Within HSE06+SOC, holes in the valence band of Nb2 Ru3 Si2 (R3m) is found to have a peak τ-scaled power factor σS²/τ at 300 K under the constraint abs(S) ≥ 100 μV K⁻¹ of 11 ×10¹⁰ W/(m K² s).
Conduction-band electrons in minyulite (KAl2(PO4)2F·4H2O) was studied in HSE06+SOC, where its maximum PF/τ at 300 K equals 3.1 ×10¹⁰ W/(m K² s), its maximum PF/τ at 600 K equals 8.5 ×10¹⁰ W/(m K² s) and its maximum PF/τ at 900 K equals 16 ×10¹⁰ W/(m K² s).
Within HSE06+SOC, conduction-band electrons in disodium phosphite (Na2HPO3) (P2_1/c) is found to have a maximum PF/τ at 300 K of 7.5 ×10¹⁰ W/(m K² s), a maximum PF/τ at 600 K of 16 ×10¹⁰ W/(m K² s) and a maximum PF/τ at 900 K of 21 ×10¹⁰ W/(m K² s).
Within HSE06+SOC, holes in Bi2Te2O7 (C2/m) is found to have a maximum PF/τ at 300 K of 14 ×10¹⁰ W/(m K² s), a maximum PF/τ at 600 K of 24 ×10¹⁰ W/(m K² s) and a maximum PF/τ at 900 K of 30 ×10¹⁰ W/(m K² s).
Conduction-band electrons in In1 S3 Si1 (P-31m) was studied in r2SCAN+SOC, where its maximum PF/τ at 300 K equals 8.5 ×10¹⁰ W/(m K² s), its maximum PF/τ at 600 K equals 25 ×10¹⁰ W/(m K² s) and its maximum PF/τ at 900 K equals 42 ×10¹⁰ W/(m K² s).
Holes in the valence band of N11 Si6 Y3 (P4bm) was studied in r2SCAN+SOC, where its maximum PF/τ at 300 K equals 6.7 ×10¹⁰ W/(m K² s), its maximum PF/τ at 600 K equals 13 ×10¹⁰ W/(m K² s) and its maximum PF/τ at 900 K equals 16 ×10¹⁰ W/(m K² s).
Within HSE06+SOC, holes in the valence band of In1 S3 Sc1 (Cmc2_1) is found to have a peak τ-scaled power factor σS²/τ at 900 K under the constraint abs(S) ≥ 100 μV K⁻¹ of 22 ×10¹⁰ W/(m K² s).
Within r2SCAN+SOC, holes in the valence band of B1 Te1 (R-3m) is found to have a peak τ-scaled power factor σS²/τ at 300 K under the constraint abs(S) ≥ 100 μV K⁻¹ of 5.7 ×10¹⁰ W/(m K² s).
Conduction-band electrons in Ag1 Ga1 Sn1 Te4 (I-4) was studied in HSE06+SOC, where its maximum PF/τ at 300 K equals 5.7 ×10¹⁰ W/(m K² s), its maximum PF/τ at 600 K equals 18 ×10¹⁰ W/(m K² s) and its maximum PF/τ at 900 K equals 29 ×10¹⁰ W/(m K² s).
Conduction-band electrons in Ba1 O6 Sn1 Sr1 Zr1 (F-43m) was studied in r2SCAN+SOC, where its peak τ-scaled power factor σS²/τ at 300 K under the constraint abs(S) ≥ 100 μV K⁻¹ equals 15 ×10¹⁰ W/(m K² s).
Within HSE06+SOC, conduction-band electrons in Nb2 Pd1 S6 (C2/m) is found to have a maximum PF/τ at 300 K of 22 ×10¹⁰ W/(m K² s), a maximum PF/τ at 600 K of 29 ×10¹⁰ W/(m K² s) and a maximum PF/τ at 900 K of 34 ×10¹⁰ W/(m K² s).
Within r2SCAN+SOC, electrons in SrCaSn2Te4 (P2/m) is found to have a peak τ-scaled power factor σS²/τ at 300 K under the constraint abs(S) ≥ 100 μV K⁻¹ of 3.7 ×10¹⁰ W/(m K² s) and a peak τ-scaled power factor σS²/τ at 600 K under the constraint abs(S) ≥ 100 μV K⁻¹ of 29 ×10¹⁰ W/(m K² s).
Conduction-band electrons in Al2 As1 P1 (I-42d) was studied in r2SCAN+SOC, where its maximum PF/τ at 300 K equals 8.2 ×10¹⁰ W/(m K² s), its maximum PF/τ at 600 K equals 23 ×10¹⁰ W/(m K² s) and its maximum PF/τ at 900 K equals 40 ×10¹⁰ W/(m K² s).
Within r2SCAN+SOC, holes in the valence band of Cu1 Lu1 S2 (P3m1) is found to have a peak τ-scaled power factor σS²/τ at 300 K under the constraint abs(S) ≥ 100 μV K⁻¹ of 9.0 ×10¹⁰ W/(m K² s).
Holes in SrSi(AsO4)2 (C2/m) was studied in HSE06+SOC, where its maximum PF/τ at 300 K equals 16 ×10¹⁰ W/(m K² s), its maximum PF/τ at 600 K equals 29 ×10¹⁰ W/(m K² s) and its maximum PF/τ at 900 K equals 37 ×10¹⁰ W/(m K² s).
Within HSE06+SOC, holes in the valence band of Al1 Ge1 Te1 (R-3m) is found to have a maximum PF/τ at 300 K of 3.6 ×10¹⁰ W/(m K² s), a maximum PF/τ at 600 K of 9.6 ×10¹⁰ W/(m K² s) and a maximum PF/τ at 900 K of 17 ×10¹⁰ W/(m K² s).
Holes in Sn4SeS3 (Pm) was studied in HSE06+SOC, where its peak τ-scaled power factor σS²/τ at 600 K under the constraint abs(S) ≥ 100 μV K⁻¹ equals 11 ×10¹⁰ W/(m K² s).
Within r2SCAN+SOC, holes in the valence band of hawleyite (cadmium(II) sulfide) is found to have a maximum PF/τ at 300 K of 17 ×10¹⁰ W/(m K² s), a maximum PF/τ at 600 K of 48 ×10¹⁰ W/(m K² s) and a maximum PF/τ at 900 K of 85 ×10¹⁰ W/(m K² s).
Holes in the valence band of strontium aluminate (SrAl2O4) (Ama2) was studied in r2SCAN+SOC, where its maximum PF/τ at 300 K equals 15 ×10¹⁰ W/(m K² s), its maximum PF/τ at 600 K equals 22 ×10¹⁰ W/(m K² s) and its maximum PF/τ at 900 K equals 24 ×10¹⁰ W/(m K² s).
Conduction-band electrons in B1 Ba1 F3 O1 (P2_1/c) was studied in r2SCAN+SOC, where its maximum PF/τ at 600 K equals 18 ×10¹⁰ W/(m K² s) and its maximum PF/τ at 900 K equals 30 ×10¹⁰ W/(m K² s).
Within r2SCAN+SOC, electrons in CsZn2(BO3)Cl2 (R32) is found to have a maximum PF/τ at 300 K of 2.9 ×10¹⁰ W/(m K² s), a maximum PF/τ at 600 K of 7.8 ×10¹⁰ W/(m K² s) and a maximum PF/τ at 900 K of 13 ×10¹⁰ W/(m K² s).
Conduction-band electrons in B4 Mg1 Os3 (Cmcm) was studied in HSE06+SOC, where its maximum PF/τ at 300 K equals 0.010 ×10¹⁰ W/(m K² s), its maximum PF/τ at 600 K equals 0.21 ×10¹⁰ W/(m K² s) and its maximum PF/τ at 900 K equals 0.32 ×10¹⁰ W/(m K² s).
Holes in YAg3Se3 (R-3) was studied in r2SCAN+SOC (remark: The undoped crystal's own electrons and holes change the coefficient by 10 μV/K or more up to 10¹⁸ per cm³ at 900 K, and the second set's often at heavier doping and lower temperature too. Those values hang on the gap, and on giving electrons and holes the same relaxation time. r2SCAN usually makes a gap too narrow. HSE06 gives these bands a gap of 1.49 eV), where its maximum PF/τ at 300 K equals 11 ×10¹⁰ W/(m K² s), its maximum PF/τ at 600 K equals 26 ×10¹⁰ W/(m K² s) and its maximum PF/τ at 900 K equals 37 ×10¹⁰ W/(m K² s).
Within HSE06+SOC, conduction-band electrons in lithium nitride hydride (Li4NH) (I4_1/a) is found to have a peak τ-scaled power factor σS²/τ at 300 K under the constraint abs(S) ≥ 100 μV K⁻¹ of 2.9 ×10¹⁰ W/(m K² s).
Holes in the valence band of Ca3 Ga1 N3 (P6_3/m) was studied in HSE06+SOC, where its maximum PF/τ at 300 K equals 17 ×10¹⁰ W/(m K² s), its maximum PF/τ at 600 K equals 31 ×10¹⁰ W/(m K² s) and its maximum PF/τ at 900 K equals 40 ×10¹⁰ W/(m K² s).
Within HSE06+SOC, holes in KPt2S3 (R-3m) is found to have a maximum PF/τ at 300 K of 16 ×10¹⁰ W/(m K² s), a maximum PF/τ at 600 K of 20 ×10¹⁰ W/(m K² s) and a maximum PF/τ at 900 K of 22 ×10¹⁰ W/(m K² s).
Within HSE06+SOC, electrons in Ag2Si2O5 (Pbcn) is found to have a maximum PF/τ at 300 K of 3.2 ×10¹⁰ W/(m K² s), a maximum PF/τ at 600 K of 8.5 ×10¹⁰ W/(m K² s) and a maximum PF/τ at 900 K of 15 ×10¹⁰ W/(m K² s).
Conduction-band electrons in Cu1 In3 P2 S2 (P-4m2) was studied in r2SCAN+SOC (remark: The undoped crystal's own electrons and holes change the coefficient by 10 μV/K or more up to 10¹⁸ per cm³ at 600 K and up to 10¹⁹ at 900 K, and the second set's often at heavier doping and lower temperature too. Those values hang on the gap, and on giving electrons and holes the same relaxation time. r2SCAN usually makes a gap too narrow. HSE06 gives these bands a gap of 1.02 eV), where its peak τ-scaled power factor σS²/τ at 900 K under the constraint abs(S) ≥ 100 μV K⁻¹ equals 5.7 ×10¹⁰ W/(m K² s).
Within r2SCAN+SOC, conduction-band electrons in Cl5 Rb1 Sn2 (I4/mcm) is found to have a peak τ-scaled power factor σS²/τ at 300 K under the constraint abs(S) ≥ 100 μV K⁻¹ of 7.5 ×10¹⁰ W/(m K² s).
Within r2SCAN+SOC, conduction-band electrons in Ca3 O1 Si1 (Pm-3m) (remark: The undoped crystal's own electrons and holes change the coefficient by 10 μV/K or more up to 10¹⁸ per cm³ at 300 K, up to 10¹⁹ at 600 K and up to 10¹⁹ at 900 K, and the second set's often at heavier doping and lower temperature too. Those values, of which some even have their sign reversed, hang on the gap, and on giving electrons and holes the same relaxation time. r2SCAN usually makes a gap too narrow. HSE06 gives these bands a gap of 0.46 eV) is found to have a maximum PF/τ at 300 K of 4.5 ×10¹⁰ W/(m K² s), a maximum PF/τ at 600 K of 12 ×10¹⁰ W/(m K² s) and a maximum PF/τ at 900 K of 20 ×10¹⁰ W/(m K² s).
Holes in the valence band of Ca2 In1 O6 V1 (P2_1/c) was studied in HSE06+SOC, where its maximum PF/τ at 300 K equals 22 ×10¹⁰ W/(m K² s), its maximum PF/τ at 600 K equals 27 ×10¹⁰ W/(m K² s) and its maximum PF/τ at 900 K equals 26 ×10¹⁰ W/(m K² s).
Holes in BaCuSF (P4/nmm) was studied in r2SCAN+SOC, where its maximum PF/τ at 300 K equals 14 ×10¹⁰ W/(m K² s), its maximum PF/τ at 600 K equals 26 ×10¹⁰ W/(m K² s) and its maximum PF/τ at 900 K equals 35 ×10¹⁰ W/(m K² s).